First-principles data

Compound  Symmetry  Method  Result
SiGe  Iba2  Tersoff (force field)  volume of the conventional unit cell (16 atoms) 313.5 Å³
yttrium tantalate  P2_1, no. 4  PBEsol  volume of the conventional unit cell 140.7 Å³; number of formula units Z 2; volume per atom 11.73 Å³
Mg4SSe3  R3m  revTPSS  cell volume (hexagonal axes) 614.6 Å³; number of formula units Z 3
ThSbTe  P4/nmm, no. 129  r2SCAN  unit cell volume 181.6 Å³; number of atoms in the cell 6; volume per atom 30.27 Å³
Cr2MoZrC2  P4mm, no. 99  PET-OMat-S (machine-learned potential)  unit-cell volume (6 atoms) 71.44 Å³
TiK3F7  P4/mbm, no. 127  PBEsol  cell volume (Z = 2) 345.1 Å³
LaNiO2  P4/mmm  PBE0  unit cell volume (4 atoms) 52.56 Å³
Na2AuH6  Fm-3m  r2SCAN  unit-cell volume 378.4 Å³; number of formula units Z 4
BaCdSi  P63/mmc  r2SCAN  unit cell volume 179.3 Å³; number of formula units Z 2
BiSc2Se  R-3m, no. 166  r2SCAN  volume of the conventional unit cell (hexagonal axes, Z = 3) 282.6 Å³
CoFe7  Im-3m, no. 229  LDA  unit cell volume (Z = 2) 167.5 Å³; volume per atom 10.47 Å³
sulvanite-type copper tantalum sulfide  -  PBE  unit cell volume 172.4 Å³; number of formula units Z 1
hcp palladium  P6_3/mmc, no. 194  WC  unit cell volume 29.51 Å³; number of atoms in the cell 2
LiZn3  P63/mmc  r2SCAN  unit cell volume (Z = 2) 110.2 Å³
bixbyite scandia  -  r2SCAN  unit cell volume 960.3 Å³; number of formula units Z 16
RhCoScSi2  I-4m2, no. 119  SevenNet-l3i5 (machine-learned potential)  conventional cell volume 147.7 Å³; number of formula units Z 2; volume per atom 14.77 Å³
titanium digermanide  I4/mmm, no. 139  SCAN+rVV10  conventional cell volume (6 atoms) 94.11 Å³
Cd4Mg2TeSSe4  C2/m, no. 12  PBEsol  volume of the unit cell 530.0 Å³; number of atoms in the cell 24; volume per atom 22.08 Å³
SnAg8  I4/mmm, no. 139  PET-OMAD-S (machine-learned potential)  conventional cell volume (Z = 2) 311.0 Å³; volume per atom 17.28 Å³
SrIrAs  P63/mmc  HSE06  conventional cell volume (Z = 2) 139.3 Å³; volume per atom 23.21 Å³
CdVO3  Cmcm  r2SCAN+D3(BJ)-ATM  unit cell volume (20 atoms) 320.9 Å³; volume per atom 16.05 Å³
niobium monoxide  Pm-3m, no. 221  PET-OMat-S (machine-learned potential)  volume of the conventional unit cell 77.42 Å³; number of formula units Z 3
Y4Au4SiGe3  Cm  HSE06  unit-cell volume 495.4 Å³; number of atoms in the cell 24
SnHf3Ba4O12  P4/mmm, no. 123  SevenNet-l3i5 (machine-learned potential)  unit cell volume (20 atoms) 296.2 Å³; volume per atom 14.81 Å³